First-principles data

formula; space group; case; functional; remark; result
PtSiS; Pca2_1, #29; holes; HSE06 + spin-orbit coupling; -; "Seebeck coefficient at 600 K (doping 1e+18 per cm³) 661 μV/K; Seebeck coefficient at 600 K (doping 1e+19 per cm³) 464 μV/K; Seebeck coefficient at 600 K (doping 1e+20 per cm³) 275 μV/K; Seebeck coefficient at 600 K (doping 1e+21 per cm³) 116 μV/K"
Ag3MoO3F3; R3, #146; electrons; r2SCAN + spin-orbit coupling; -; "Seebeck coefficient at 600 K (doping 1e+18 per cm³) -673 μV/K; Seebeck coefficient at 600 K (doping 1e+19 per cm³) -475 μV/K; Seebeck coefficient at 600 K (doping 1e+20 per cm³) -277 μV/K; Seebeck coefficient at 600 K (doping 1e+21 per cm³) -90 μV/K"
Nb5Ga13; Cmmm, #65; holes; HSE06 + spin-orbit coupling; -; "Seebeck coefficient at 600 K (doping 1e+18 per cm³) 18 μV/K; Seebeck coefficient at 600 K (doping 1e+19 per cm³) 18 μV/K; Seebeck coefficient at 600 K (doping 1e+20 per cm³) 18 μV/K; Seebeck coefficient at 600 K (doping 1e+21 per cm³) 18 μV/K"
cubic double perovskite Sr2CaWO6; -; holes; r2SCAN + spin-orbit coupling; -; "Seebeck coefficient at 600 K (doping 1e+18 per cm³) 821 μV/K; Seebeck coefficient at 600 K (doping 1e+19 per cm³) 622 μV/K; Seebeck coefficient at 600 K (doping 1e+20 per cm³) 424 μV/K; Seebeck coefficient at 600 K (doping 1e+21 per cm³) 228 μV/K"
low clinoenstatite magnesium metasilicate; -; holes; r2SCAN + spin-orbit coupling; The holes are so heavy that they may hop rather than move in bands, which the calculation assumes; "Seebeck coefficient at 600 K (doping 1e+18 per cm³) 773 μV/K; Seebeck coefficient at 600 K (doping 1e+19 per cm³) 575 μV/K; Seebeck coefficient at 600 K (doping 1e+20 per cm³) 376 μV/K; Seebeck coefficient at 600 K (doping 1e+21 per cm³) 181 μV/K"
HgCdTeS; R3m, #160; electrons; HSE06 + spin-orbit coupling; -; "Seebeck coefficient at 600 K (doping 1e+18 per cm³) -44 μV/K; Seebeck coefficient at 600 K (doping 1e+19 per cm³) -93 μV/K"
anorpiment (diarsenic trisulfide); -; holes; HSE06 + spin-orbit coupling; -; "Seebeck coefficient at 600 K (doping 1e+18 per cm³) 618 μV/K; Seebeck coefficient at 600 K (doping 1e+19 per cm³) 420 μV/K; Seebeck coefficient at 600 K (doping 1e+20 per cm³) 226 μV/K; Seebeck coefficient at 600 K (doping 1e+21 per cm³) 67 μV/K"
Lu3NbO7; P-1, #2; electrons; r2SCAN + spin-orbit coupling; -; "Seebeck coefficient at 600 K (doping 1e+18 per cm³) -727 μV/K; Seebeck coefficient at 600 K (doping 1e+19 per cm³) -529 μV/K; Seebeck coefficient at 600 K (doping 1e+20 per cm³) -332 μV/K; Seebeck coefficient at 600 K (doping 1e+21 per cm³) -144 μV/K"